Calculated properties

Compound & Space group & System & Method & Remark & Result \\
\hline
hexagonal Rb$_3$Nb$_2$Br$_9$ & P6$_3$/mmc & - & r2SCAN+rVV10 & - & E above hull 0.0 meV/atom; cohesive energy 3.60 eV atom⁻¹; calculated density 4.39 g/cm3 \\
a-SnO$_2$–MgO–Ga$_2$O$_3$ (73.6 mol% SnO$_2$, 22.8 mol% MgO, 3.6 mol% Ga$_2$O$_3$) & - & - & r2SCAN+rVV10 & a learned potential made the glass & mass density (ρ) 6.02 g/cm3 \\
tetragonal CaIrGe$_3$ & I4mm & - & r²SCAN & - & wavelength of the reflectance dip 490 nm; reflectance at the dip minimum 47 % \\
β-NaFeO2-type magnesium tin nitride & - & holes & HSE06 + SOC & - & maximum S²σ/τ at 300 K for abs(S) ≥ 100 μV/K 9.0 ×10¹⁰ W/(m K² s) \\